Q: What does r²SCAN with HSE06 band edges give for O vacancy in La3SbO3 in C2/m (site 4i at 0.31 0 0.59)?
A: The zero-phonon transition energy for electron capture by the q = 0 defect is 0.65 eV and the classical energy barrier to non-radiative electron capture by the defect in charge state 0 is 0.00 eV.

Q: What does r²SCAN with HSE06 band edges give for a V_Sr center in MgO6Sr2Te in C2/m?
A: The zero-phonon transition energy for electron capture by the q = -1 defect is 3.24 eV, the dFC (electron capture, initial charge state -1) is 1.18 eV, the ⟨ħω⟩ (e⁻ capture, initial q = -1) is 56 meV, the Huang–Rhys factor S (lower bound, electron capture, q = -1) is 21.0, the classical energy barrier to non-radiative electron capture by the defect in charge state -1 is 0.89 eV and the vertical emission energy for radiative electron capture by the -1 state is 2.06 eV.

Q: What does r²SCAN+rVV10 with HSE06 band edges give for a S_Cd center in CdHg3S4 in Pmn21 (remark: further charges may be stable)?
A: The zero-phonon transition energy for electron capture by the q = +2 defect is 0.56 eV, the dFC (electron capture, initial charge state +2) is 0.40 eV, the ⟨ħω⟩ (e⁻ capture, initial q = +2) is 22 meV and the classical energy barrier to non-radiative electron capture by the defect in charge state +2 is 0.02 eV.

Q: What does r²SCAN with HSE06 band edges give for V on Cu's site in Y3CuO6 in P-1 (remark: further charges may be stable)?
A: The zero-phonon line energy E_ZPL for capture of a hole by the defect with charge +1 is 1.19 eV, the dFC (hole capture, initial charge state +1) is 0.63 eV, the classical barrier for nonradiative hole capture in charge state +1 is 0.12 eV and the PL band maximum ħω_max for radiative capture of a VBM hole in charge state +1 is 0.55 eV.

Task: estimate the r²SCAN with HSE06 band edges result for a La_Ca center in CaMoO6Sr2 in P21/c (remark: further charges may be stable).
Answer: zero-phonon transition energy for electron capture by the q = +2 defect 2.97 eV, dFC (electron capture, initial charge state +2) 1.26 eV, ⟨ħω⟩ (e⁻ capture, initial q = +2) 53 meV, Huang–Rhys factor S (lower bound, electron capture, q = +2) 23.7, classical energy barrier to non-radiative electron capture by the defect in charge state +2 0.58 eV and vertical emission energy for radiative electron capture by the +2 state 1.71 eV

Q: What does r²SCAN with HSE06 band edges give for a Ca_i center in double perovskite Ca3O6W (remark: further charges may be stable)?
A: The zero-phonon line energy E_ZPL for capture of a hole by the defect with charge +1 is 3.70 eV, the dFC (hole capture, initial charge state +1) is 0.90 eV, the mean phonon energy of the q → q + 1 hole-capture transition with q = +1 is 76 meV, the lower limit of the Huang-Rhys parameter for hole capture at q = +1 is 11.9, the classical barrier for nonradiative hole capture in charge state +1 is 2.17 eV and the PL band maximum ħω_max for radiative capture of a VBM hole in charge state +1 is 2.80 eV.

Q: What does r²SCAN+rVV10 with HSE06 band edges give for a F_O center in stibioclaudetite (AsO3Sb) (site 4e at 0.02 0.59 0.67)?
A: The zero-phonon line energy E_ZPL for capture of a hole by the defect with charge -1 is 2.55 eV, the dFC (hole capture, initial charge state -1) is 1.33 eV, the mean phonon energy of the q → q + 1 hole-capture transition with q = -1 is 33 meV, the classical barrier for nonradiative hole capture in charge state -1 is 0.28 eV, the PL band maximum ħω_max for radiative capture of a VBM hole in charge state -1 is 1.22 eV and the emission FWHM at room temperature for hole capture in charge state -1 is 0.66 eV.

Q: What does r²SCAN+rVV10 with HSE06 band edges give for a V_Zn center in MgSe2Zn in R3m?
A: The zero-phonon transition energy for electron capture by the q = -1 defect is 1.18 eV, the dFC (electron capture, initial charge state -1) is 0.43 eV, the ⟨ħω⟩ (e⁻ capture, initial q = -1) is 30 meV, the Huang–Rhys factor S (lower bound, electron capture, q = -1) is 14.4, the classical energy barrier to non-radiative electron capture by the defect in charge state -1 is 0.33 eV and the vertical emission energy for radiative electron capture by the -1 state is 0.75 eV.

Q: What does DD-RSH-CAM give for a N_i center in sinoite (N2OSi2)?
A: The zero-phonon line energy E_ZPL for capture of a hole by the defect with charge -1 is 4.54 eV, the dFC (hole capture, initial charge state -1) is 2.29 eV, the PL band maximum ħω_max for radiative capture of a VBM hole in charge state -1 is 2.24 eV and the emission FWHM at room temperature for hole capture in charge state -1 is 1.08 eV.

Q: What does r²SCAN with HSE06 band edges give for a Si_B center in B3BiO6 in Pca21 (site 4a at 0.07 0.67 0.55) (remark: further charges may be stable)?
A: The zero-phonon line energy E_ZPL for capture of a hole by the defect with charge 0 is 4.55 eV, the dFC (hole capture, initial charge state 0) is 1.22 eV, the mean phonon energy of the q → q + 1 hole-capture transition with q = 0 is 68 meV, the classical barrier for nonradiative hole capture in charge state 0 is 2.29 eV, the PL band maximum ħω_max for radiative capture of a VBM hole in charge state 0 is 3.34 eV and the emission FWHM at room temperature for hole capture in charge state 0 is 0.73 eV.

Q: What does r²SCAN with HSE06 band edges give for a Cl_O center in Ba5O9Pt2 in P321 (site 6g at 0.18 0.49 0.03)?
A: The zero-phonon line energy E_ZPL for capture of a hole by the defect with charge -1 is 1.90 eV.

Task: estimate the r²SCAN with HSE06 band edges result for a C_O center in BaO6Sb2 in P-31m (remark: further charges may be stable).
Answer: zero-phonon line energy E_ZPL for capture of a hole by the defect with charge 0 2.97 eV, dFC (hole capture, initial charge state 0) 1.10 eV, mean phonon energy of the q → q + 1 hole-capture transition with q = 0 46 meV, lower limit of the Huang-Rhys parameter for hole capture at q = 0 23.8, classical barrier for nonradiative hole capture in charge state 0 0.80 eV and PL band maximum ħω_max for radiative capture of a VBM hole in charge state 0 1.87 eV

Task: estimate the HSE06 hybrid DFT result for Ru on Zn's site in zinc-blende ZnSe in F-43m.
Answer: zero-phonon transition energy for electron capture by the q = +1 defect 1.41 eV, dFC (electron capture, initial charge state +1) 0.36 eV, ⟨ħω⟩ (e⁻ capture, initial q = +1) 23 meV, Huang–Rhys factor S (lower bound, electron capture, q = +1) 16.0, classical energy barrier to non-radiative electron capture by the defect in charge state +1 0.77 eV and vertical emission energy for radiative electron capture by the +1 state 1.05 eV

Task: estimate the r²SCAN with HSE06 band edges result for an Al_Pb center in BaF6Pb in R-3 (remark: further charges may be stable).
Answer: zero-phonon transition energy for electron capture by the q = 0 defect 2.26 eV, dFC (electron capture, initial charge state 0) 2.03 eV, ⟨ħω⟩ (e⁻ capture, initial q = 0) 51 meV, Huang–Rhys factor S (lower bound, electron capture, q = 0) 39.9 and classical energy barrier to non-radiative electron capture by the defect in charge state 0 0.01 eV

Q: What does r²SCAN with HSE06 band edges give for a V_S center in AsCdGaS in R3m?
A: The zero-phonon line energy E_ZPL for capture of a hole by the defect with charge +1 is 0.70 eV, the mean phonon energy of the q → q + 1 hole-capture transition with q = +1 is 10 meV and the classical barrier for nonradiative hole capture in charge state +1 is 0.01 eV.

Q: What does r²SCAN with HSE06 band edges give for Ge on Mg's site in Mg6GeO8 in Fm-3m (remark: further charges may be stable)?
A: The zero-phonon line energy E_ZPL for capture of a hole by the defect with charge 0 is 3.80 eV, the dFC (hole capture, initial charge state 0) is 1.35 eV, the mean phonon energy of the q → q + 1 hole-capture transition with q = 0 is 69 meV, the lower limit of the Huang-Rhys parameter for hole capture at q = 0 is 19.6, the classical barrier for nonradiative hole capture in charge state 0 is 1.11 eV and the PL band maximum ħω_max for radiative capture of a VBM hole in charge state 0 is 2.45 eV.

Q: What does r²SCAN+rVV10 with HSE06 band edges give for interstitial H in Ag3NbSe2S2 in Cmm2?
A: The zero-phonon transition energy for electron capture by the q = +1 defect is 1.23 eV, the dFC (electron capture, initial charge state +1) is 0.20 eV, the ⟨ħω⟩ (e⁻ capture, initial q = +1) is 75 meV, the classical energy barrier to non-radiative electron capture by the defect in charge state +1 is 1.30 eV, the vertical emission energy for radiative electron capture by the +1 state is 1.03 eV and the free-to-bound emission linewidth at room temperature (electron capture in charge state +1) is 0.31 eV.

Task: estimate the HSE06 hybrid DFT result for a K_i center in monoclinic O2Zr (remark: further charges may be stable).
Answer: zero-phonon line energy E_ZPL for capture of a hole by the defect with charge 0 4.80 eV, dFC (hole capture, initial charge state 0) 0.68 eV, PL band maximum ħω_max for radiative capture of a VBM hole in charge state 0 4.12 eV and emission FWHM at room temperature for hole capture in charge state 0 0.56 eV

Q: What does r²SCAN with HSE06 band edges give for a Li_Mg center in spinel GeMg2O4 (remark: further charges may be stable)?
A: The zero-phonon transition energy for electron capture by the q = 0 defect is 3.58 eV, the dFC (electron capture, initial charge state 0) is 1.23 eV, the ⟨ħω⟩ (e⁻ capture, initial q = 0) is 64 meV, the Huang–Rhys factor S (lower bound, electron capture, q = 0) is 19.1, the classical energy barrier to non-radiative electron capture by the defect in charge state 0 is 1.13 eV and the vertical emission energy for radiative electron capture by the 0 state is 2.36 eV.

Task: estimate the r²SCAN+rVV10 with HSE06 band edges result for a N_Se center in In2Se6Zn3 in R3 (site 3a at 0 0 0.3) (remark: further charges may be stable).
Answer: zero-phonon transition energy for electron capture by the q = 0 defect 1.47 eV, dFC (electron capture, initial charge state 0) 0.41 eV, ⟨ħω⟩ (e⁻ capture, initial q = 0) 19 meV, Huang–Rhys factor S (lower bound, electron capture, q = 0) 21.5, classical energy barrier to non-radiative electron capture by the defect in charge state 0 0.69 eV and vertical emission energy for radiative electron capture by the 0 state 1.06 eV

Task: estimate the r²SCAN with HSE06 band edges result for a Mn_Al center in chalcopyrite AgAlSe2 (remark: further charges may be stable).
Answer: zero-phonon transition energy for electron capture by the q = 0 defect 1.48 eV, dFC (electron capture, initial charge state 0) 0.15 eV, vertical emission energy for radiative electron capture by the 0 state 1.32 eV and free-to-bound emission linewidth at room temperature (electron capture in charge state 0) 0.21 eV

Q: What does r²SCAN+rVV10 with HSE06 band edges give for a Sn_In center in AgCuGaInTe4 in I-4?
A: The zero-phonon line energy E_ZPL for capture of a hole by the defect with charge 0 is 0.68 eV, the dFC (hole capture, initial charge state 0) is 0.15 eV, the mean phonon energy of the q → q + 1 hole-capture transition with q = 0 is 15 meV, the lower limit of the Huang-Rhys parameter for hole capture at q = 0 is 10.0, the classical barrier for nonradiative hole capture in charge state 0 is 0.45 eV and the PL band maximum ħω_max for radiative capture of a VBM hole in charge state 0 is 0.52 eV.

Q: What does r²SCAN with HSE06 band edges give for a S_O center in C-type La2O3 (remark: further charges may be stable)?
A: The zero-phonon transition energy for electron capture by the q = +2 defect is 2.81 eV, the dFC (electron capture, initial charge state +2) is 2.03 eV, the ⟨ħω⟩ (e⁻ capture, initial q = +2) is 43 meV, the Huang–Rhys factor S (lower bound, electron capture, q = +2) is 46.8 and the classical energy barrier to non-radiative electron capture by the defect in charge state +2 is 0.08 eV.

Q: What does r²SCAN with HSE06 band edges give for O on Cl's site in Sr2(CN2)Cl2 in C2/m?
A: The zero-phonon transition energy for electron capture by the q = 0 defect is 4.20 eV, the dFC (electron capture, initial charge state 0) is 1.81 eV, the ⟨ħω⟩ (e⁻ capture, initial q = 0) is 23 meV, the Huang–Rhys factor S (lower bound, electron capture, q = 0) is 78.2 and the vertical emission energy for radiative electron capture by the 0 state is 2.39 eV.

Task: estimate the r²SCAN with HSE06 band edges result for a Mg_Na center in NASICON-type As3Hf2NaO12.
Answer: zero-phonon line energy E_ZPL for capture of a hole by the defect with charge -1 3.81 eV, dFC (hole capture, initial charge state -1) 1.64 eV, mean phonon energy of the q → q + 1 hole-capture transition with q = -1 65 meV, lower limit of the Huang-Rhys parameter for hole capture at q = -1 25.2, classical barrier for nonradiative hole capture in charge state -1 0.72 eV and PL band maximum ħω_max for radiative capture of a VBM hole in charge state -1 2.17 eV

Task: estimate the r²SCAN with HSE06 band edges result for a V_Sb center in Na3O3Sb in I-43m (remark: further charges may be stable).
Answer: zero-phonon transition energy for electron capture by the q = 0 defect 2.47 eV and dFC (electron capture, initial charge state 0) 2.39 eV

Q: What does r²SCAN with HSE06 band edges give for a Sb_i center in α-NaS2Sb (remark: further charges may be stable)?
A: The zero-phonon transition energy for electron capture by the q = 0 defect is 0.88 eV, the dFC (electron capture, initial charge state 0) is 0.70 eV, the ⟨ħω⟩ (e⁻ capture, initial q = 0) is 16 meV, the Huang–Rhys factor S (lower bound, electron capture, q = 0) is 43.8 and the classical energy barrier to non-radiative electron capture by the defect in charge state 0 is 0.01 eV.

Task: estimate the r²SCAN+rVV10 with HSE06 band edges result for a V_Cl center in C21H14BrClN2 in P-1 (remark: further charges may be stable).
Answer: zero-phonon line energy E_ZPL for capture of a hole by the defect with charge -1 3.38 eV, dFC (hole capture, initial charge state -1) 0.57 eV, mean phonon energy of the q → q + 1 hole-capture transition with q = -1 107 meV, classical barrier for nonradiative hole capture in charge state -1 3.51 eV, PL band maximum ħω_max for radiative capture of a VBM hole in charge state -1 2.82 eV and emission FWHM at room temperature for hole capture in charge state -1 0.59 eV

Task: estimate the r²SCAN with HSE06 band edges result for O on As's site in BeSiAsP in I212121.
Answer: zero-phonon line energy E_ZPL for capture of a hole by the defect with charge 0 0.99 eV and classical barrier for nonradiative hole capture in charge state 0 0.01 eV

Task: estimate the r²SCAN with HSE06 band edges result for Fe on Ga's site in GaAl3N4 in Pm.
Answer: zero-phonon line energy E_ZPL for capture of a hole by the defect with charge -1 3.65 eV, dFC (hole capture, initial charge state -1) 0.57 eV, mean phonon energy of the q → q + 1 hole-capture transition with q = -1 83 meV, lower limit of the Huang-Rhys parameter for hole capture at q = -1 6.8, classical barrier for nonradiative hole capture in charge state -1 4.18 eV and PL band maximum ħω_max for radiative capture of a VBM hole in charge state -1 3.08 eV

Q: What does r²SCAN with HSE06 band edges give for Co on Cd's site in chalcopyrite CdSiAs2 in I-42d?
A: The zero-phonon line energy E_ZPL for capture of a hole by the defect with charge -1 is 0.98 eV, the dFC (hole capture, initial charge state -1) is 0.17 eV, the mean phonon energy of the q → q + 1 hole-capture transition with q = -1 is 22 meV, the lower limit of the Huang-Rhys parameter for hole capture at q = -1 is 7.9, the classical barrier for nonradiative hole capture in charge state -1 is 0.94 eV and the PL band maximum ħω_max for radiative capture of a VBM hole in charge state -1 is 0.80 eV.

Task: estimate the r²SCAN with HSE06 band edges result for a Mg_Al center in AlB6O18ScSr6 in R-3 (remark: further charges may be stable).
Answer: zero-phonon transition energy for electron capture by the q = 0 defect 5.49 eV, dFC (electron capture, initial charge state 0) 1.31 eV, ⟨ħω⟩ (e⁻ capture, initial q = 0) 82 meV, Huang–Rhys factor S (lower bound, electron capture, q = 0) 16.0, classical energy barrier to non-radiative electron capture by the defect in charge state 0 3.35 eV and vertical emission energy for radiative electron capture by the 0 state 4.19 eV